Task: estimate the DFT-r2SCAN result for TiVN (No. 14).
Answer: formation energy from the elements -1.25 eV per atom

Q: What does DFT-r2SCAN give for Ca3MgU2N6 (C2/m)?
A: The volume per atom is 14.3 Å³ per atom.

Q: What does DFT-r2SCAN give for Pu4Fe3Al16 (No. 123)?
A: The computed band gap in the presence of spin-orbit coupling is 0.00 eV.

Task: estimate the DFT-r2SCAN result for Li4SeO5 (I4/m).
Answer: bulk modulus K 79 GPa

Q: What does DFT-r2SCAN give for ordered BaMg0.5Zn1.5Sn2 (No. 115)?
A: The Ba-5d N(EF) per eV per Ba atom is 0.18, the Zn-3d N(EF) per eV per Zn atom is 0.008, the Sn-5s N(EF) per eV per Sn atom is 0.040 and the Sn-5p N(EF) per eV per Sn atom is 0.37.

Task: estimate the DFT-r2SCAN result for ordered Cs0.5Rb0.25K0.25F (No. 10).
Answer: volume per atom 23.8 Å³ per atom

Q: What does DFT-r2SCAN give for the (001) ytterbium chromite surface (No. 62) (outermost layer 2 O, subsurface O, from the bulk band edges)?
A: The CBM depth below vacuum is 4.58 eV.

Q: What does DFT-PBEsol give for NbGaF6 (No. 149)?
A: The direction-averaged optical dielectric constant is 2.522, the n∞ (orientational average) is 1.588 and the lowest Γ-point phonon frequency excluding acoustic modes (imaginary reported as negative) is 26.01 cm⁻¹.

Task: estimate the DFT-PBEsol result for Zr2NbMoN4 (No. 25).
Answer: lowest Γ-point phonon frequency excluding acoustic modes (imaginary reported as negative) 128.9 cm⁻¹, electron-phonon interaction constant lambda 0.541 and mean free path of electrons at 300 K 3.712 nm

Task: estimate the SCAN result for the neutral V_Cd defect (site 1 of 3) in CsLiCd3O4 (No. 8) (27-atom cell, from the pure elements) (remark: doubtful: it includes the strain energy of another functional's geometry).
Answer: formation enthalpy 4.72 eV

Q: What does DFT-r2SCAN give for PdAl2 (Fm-3m)?
A: The dν/dP of the highest-wavenumber mode is 4.7 cm-1/GPa, the γi of the highest-frequency mode is 2.02, the lowest mode Grüneisen parameter γi, excluding modes below 50 cm-1 is 2.02 and the bulk modulus (K) is 120 GPa.

Q: What does DFT-r2SCAN give for TlMgPS4 (No. 11)?
A: The electron effective mass along [10−1] is 0.36 m_0, the electron effective mass along the b axis is 0.59 m_0 and the me* at 19° from [101] is 0.85 m_0.

Task: estimate the DFT-r2SCAN result for ScHf (No. 59).
Answer: density of electronic states at εF 1.36 per eV per atom

Task: estimate the DFT-r2SCAN result for the N_O defect in hexagonal lanthana (remark: the host may rearrange around N_O(+2)).
Answer: (0/+2) level relative to the valence band maximum 1.10 eV

Q: What does DFT-r2SCAN give for ScHfCo2 (No. 225)?
A: The net spin moment is 0.28 μB/atom.

Q: What does r2SCAN with HSE06 band edges give for the Li_Zn defect in strontium zinc oxide (No. 62) (remark: further charges may be stable)?
A: The zero-phonon energy for electron capture at a centre of charge 0 is 3.09 eV, the reorganization energy for electron capture by the q = 0 defect is 0.69 eV, the average phonon energy for electron capture in charge state 0 is 55 meV, the lower bound on the electron–phonon coupling strength (Huang–Rhys S) for electron capture at defect charge 0 is 12.6, the classical barrier for nonradiative electron capture in the 0 charge state is 2.08 eV and the vertical emission energy for radiative electron capture by the 0 state is 2.40 eV.